Computed values

| Crystal | Symmetry | Functional | Result |
|---|---|---|---|
| Ru-Pb compound RuPb2 | P42/mnm, No. 136 | WC | cell volume V (Z = 2) 157.2 Å³; volume per atom 26.20 Å³ |
| Y-Au-In compound Y2AuIn | Amm2, No. 38 | r²SCAN | cell volume V 206.0 Å³; number of atoms in the cell 8 |
| potassium thallium lead chloride KTlPb2Cl6 | R3, No. 146 | HSE06 | cell volume V (hexagonal axes) 1027 Å³; number of atoms in the cell 30 |
| Li2BaSiS4 | I-42m, No. 121 | r²SCAN | cell volume V (16 atoms) 352.2 Å³ |
| ZnGePAs | Cm, No. 8 | PBEsol | cell volume V 169.0 Å³; number of atoms in the cell 8; volume per atom 21.13 Å³ |
| nickel cobalt aluminum selenide Ni2CoAlSe4 | P1, No. 1 | r²SCAN | cell volume V (Z = 1) 166.8 Å³; volume per atom 20.85 Å³ |
| delta-Ni2Al3 | P-3m1 | PET-OMAD-S (machine-learned potential) | cell volume V (Z = 1) 67.48 Å³; volume per atom 13.50 Å³ |
| MgGa2S2Se2 | C2, No. 5 | PBE | cell volume V (14 atoms) 345.3 Å³; volume per atom 24.66 Å³ |